First-principles data

Formula & Symmetry & Functional & Remark & Result \\
\hline
LaMg₂Au₂Sn₂ & #166 & r2SCAN & - & cell volume (hexagonal axes) 479.9 Å³; number of atoms in the cell 21 \\
Mg₃BeTe₄ & #215 & PBEsol & - & volume of the unit cell 241.8 Å³; number of atoms in the cell 8 \\
Cu₇Ag & #2 & r2SCAN & - & cell volume V (8 atoms) 97.68 Å³ \\
SnF₂ & #225 & LDA & - & volume of the unit cell 185.4 Å³; number of formula units Z 4 \\
W₂Mo₃ & #69 & PBEsol & doubtful: it relaxed to a cell whose proportions differ from the given one's by over 8% & unit cell volume 309.5 Å³; number of formula units Z 4 \\
ZrRuNiSi₂ & #119 & r²SCAN-L & - & unit cell volume (Z = 2) 145.7 Å³ \\
Hg₃VSe₂F₆ & #12 & r²SCAN+U+rVV10 & - & cell volume (Z = 2) 413.8 Å³ \\
TaNbP4 & Cm & PBEsol & - & volume of the conventional unit cell 187.1 Å³; number of formula units Z 2; volume per atom 15.59 Å³ \\
V₅S₄ & #87 & r2SCAN & - & unit cell volume 252.6 Å³; number of formula units Z 2 \\
RbBiS₂ & #194 & r2SCAN & - & unit cell volume (Z = 2) 232.6 Å³ \\
P₂Se₅ & #14 & r²SCAN+rVV10 & - & unit cell volume 749.3 Å³; number of atoms in the cell 28 \\
LaNbF₇ & #4 & r²SCAN+rVV10 & - & unit cell volume (Z = 2) 296.5 Å³ \\
ZrAg₄ & #71 & EAM (force field) & - & unit cell volume 182.6 Å³; number of atoms in the cell 10 \\
W6IrPt & P4/mmm & MACE-MPA-0 (machine-learned potential) & - & unit-cell volume (8 atoms) 124.9 Å³; volume per atom 15.61 Å³ \\
Rb2K2AgAuAs2 & Pm & HSE06 & - & cell volume 511.4 Å³; number of formula units Z 2; volume per atom 31.96 Å³ \\
cubic CsHgCl3 & Pm-3m & PBE+D3 & - & cell volume V (5 atoms) 154.5 Å³; volume per atom 30.89 Å³ \\
Ni₂CoTaO₆ & #146 & PBEsol & - & unit-cell volume (hexagonal axes, 30 atoms) 298.7 Å³; volume per atom 9.955 Å³ \\
Ga₅Sb₂AsSe₃ & #25 & r2SCAN & - & volume of the conventional unit cell (Z = 1) 295.7 Å³; volume per atom 26.88 Å³ \\
Li₂AgF₆ & #136 & PBEsol & - & volume of the unit cell (18 atoms) 201.3 Å³ \\
BiTa3Te5 & Cm & r²SCAN+D4 & - & volume of the unit cell 485.5 Å³; number of atoms in the cell 18 \\
NaHS & #44 & r2SCAN & - & unit-cell volume 105.0 Å³; number of formula units Z 2 \\
CaCl₂ & #166 & PBEsol+D3(BJ) & - & conventional cell volume (hexagonal axes, Z = 3) 228.5 Å³; volume per atom 25.39 Å³ \\
LiK₂BiCl₆ & #146 & PBEsol & - & unit cell volume (hexagonal axes) 816.9 Å³; number of formula units Z 3 \\
Al₄GaB₅P₈As₂ & #8 & MACE-MPA-0 (machine-learned potential) & - & cell volume 657.2 Å³; number of formula units Z 2; volume per atom 16.43 Å³ \\
Cd₃HgSeS₂Te & #8 & PBEsol & - & unit-cell volume 445.7 Å³; number of atoms in the cell 16; volume per atom 27.86 Å³ \\
KNa₂Zn₃P₃ & #194 & r2SCAN & - & unit-cell volume (18 atoms) 382.5 Å³ \\
Cs₂HgGe & #63 & r2SCAN & - & cell volume V (16 atoms) 663.4 Å³ \\
Li₂MgGeTe₄ & #82 & BEEF-vdW & - & unit cell volume 516.5 Å³; number of atoms in the cell 16 \\
K₂PdF₃Br & #38 & r2SCAN & - & unit cell volume 281.9 Å³; number of formula units Z 2 \\
Cs3Sr2F7 & I4/mmm & r²SCAN+rVV10 & - & unit cell volume 538.8 Å³; number of formula units Z 2; volume per atom 22.45 Å³ \\
Al3InP2As2 & Pm & GFN1-xTB (tight binding) & - & unit cell volume 180.3 Å³; number of formula units Z 1; volume per atom 22.53 Å³ \\
L12 FePd₃ & #221 & r2SCAN & - & volume of the unit cell (Z = 1) 57.52 Å³; volume per atom 14.38 Å³ \\